DFT results

a-Hf0.72Sr0.18Mg0.1O1.72 by r²SCAN with HSE06's shift (remark: a learned potential made the glass) => computed Tauc gap 5.468 eV, refractive index at 633 nm 2.000
a-La0.6Hf0.23Sc0.17O1.62 by r²SCAN with HSE06's shift (remark: a learned potential made the glass) => computed Tauc gap 5.23 eV, refractive index at 633 nm 2.083
amorphous Al72Ge28 oxide by r²SCAN with HSE06's shift (remark: a learned potential made the glass) => computed Tauc gap 4.776 eV, refractive index at 633 nm 1.708
a-Al0.3Ti0.24Si0.23Y0.23O1.73 by r²SCAN with HSE06's shift (remark: a learned potential made the glass) => computed Tauc gap 4.481 eV, refractive index at 633 nm 1.876
a-Te0.42Se0.29Ge0.16Sb0.13 by r²SCAN with HSE06's shift (remark: a learned potential made the glass; this method failed a lab check: Tauc gap, between like materials) => computed Tauc gap 0.928 eV
a-Ta0.8Ge0.2O2.4 by r²SCAN with HSE06's shift (remark: a learned potential made the glass) => computed Tauc gap 4.721 eV, refractive index at 633 nm 2.037
amorphous Al78B22 oxide by r²SCAN with HSE06's shift (remark: a learned potential made the glass) => computed Tauc gap 6.010 eV, refractive index at 633 nm 1.642
amorphous Ta51Ti28Al16Nb5 oxide by r²SCAN with HSE06's shift (remark: a learned potential made the glass) => computed Tauc gap 4.370 eV, refractive index at 633 nm 2.116